[r2SCAN] ZrNb3Co8 (P3m1): resistivity times mean free path along worst axis = 21.4 ×10⁻¹⁶ Ω m², spin polarisation of current = 13 %
[r2SCAN] La2Zn2In (P4/mbm): resistivity times mean free path along worst axis = 19.1 ×10⁻¹⁶ Ω m², spin polarisation of current = -11 %